First-principles data

With r²SCAN, we obtain for RbKN6 [P4/nbm, tetragonal] a unit-cell volume (16 atoms) of 279.0 Å³ and a volume per atom of 17.44 Å³. With r2SCAN+rVV10, we obtain for potassium azide [C2/m, monoclinic] a cell volume (8 atoms) of 127.0 Å³. With GGA-PBEsol, we obtain for Al5Ni2 [C2/c, monoclinic] a cell volume V of 396.4 Å³, a number of formula units Z of 4 and a volume per atom of 14.16 Å³. Calculations on Al4RhCoIr [Amm2, orthorhombic] with GGA-PBEsol yield a cell volume V of 196.6 Å³, a number of atoms in the cell of 14 and a volume per atom of 14.04 Å³. With AM05, we obtain for LuAP [R3c, rhombohedral] a unit cell volume (hexagonal axes, 30 atoms) of 300.6 Å³. Calculations on CuUGe [P-6m2, hexagonal] with LDA yield a volume of the conventional unit cell of 53.27 Å³ and a number of atoms in the cell of 3. With r2SCAN+rVV10, we obtain for C6H8CoO4 [P2/c] a cell volume V of 687.0 Å³, a number of atoms in the cell of 76 and a volume per atom of 9.040 Å³. Calculations on L12 NiFe3 [Pm-3m, cubic] with r²SCAN yield a unit-cell volume of 46.64 Å³, a number of formula units Z of 1 and a volume per atom of 11.66 Å³. Calculations on φ-AgIn2 [I4/mcm] with HSE06 yield a volume of the unit cell of 272.2 Å³, a number of formula units Z of 4 and a volume per atom of 22.68 Å³. With r²SCAN, we obtain for HfLiGe2 [P4/nmm, tetragonal] a volume of the unit cell (8 atoms) of 134.8 Å³. With GGA-PBEsol, we obtain for BiInOF5 [C2/m, monoclinic] a conventional cell volume (32 atoms) of 468.1 Å³. Calculations on spinel Ni3O4 with GGA-PBE yield a unit-cell volume (Z = 8) of 538.3 Å³ and a volume per atom of 9.612 Å³. Calculations on Sn2Au3Pd3 [R3m, rhombohedral] with GGA-PBE yield a volume of the unit cell (hexagonal axes, Z = 3) of 434.6 Å³. Calculations on VTi2C3 [P4/mmm, tetragonal] with r²SCAN yield a unit cell volume (12 atoms) of 116.3 Å³. With GGA-PBE, we obtain for Co5NaO8 [R-3m, rhombohedral] a unit-cell volume (hexagonal axes) of 415.4 Å³ and a number of formula units Z of 3. Calculations on SnIn5 [C2/m, monoclinic] with GGA-PBE yield a conventional cell volume (Z = 2) of 336.2 Å³ and a volume per atom of 28.02 Å³. Calculations on half-Heusler RhScTe with r2SCAN0 yield a cell volume (12 atoms) of 243.1 Å³. Calculations on Ga4InP4Sb [Imm2, orthorhombic] with HSE06 yield a volume of the unit cell of 456.8 Å³ and a number of formula units Z of 2. With r²SCAN, we obtain for WB4 [Immm] a unit cell volume (10 atoms) of 85.39 Å³. With MACE-MPA-0 (machine-learned potential), we obtain for Cu7AuIn4 [P2/m] a cell volume of 189.8 Å³ and a number of atoms in the cell of 12. Calculations on Sr2Co2O5 [Pmc21] with r2SCAN+U+rVV10 yield a conventional cell volume (36 atoms) of 474.1 Å³ and a volume per atom of 13.17 Å³. Calculations on Al2CuPS2 [I-4m2, tetragonal] with HSE06 yield a unit cell volume of 230.9 Å³ and a number of formula units Z of 2. Calculations on Mg2LaAsS5 [Cc, monoclinic] with r2SCAN+rVV10 yield a cell volume V (36 atoms) of 743.4 Å³. Calculations on Cu3O2(PO4) [Cmc21] with r²SCAN yield a unit-cell volume (Z = 4) of 461.2 Å³.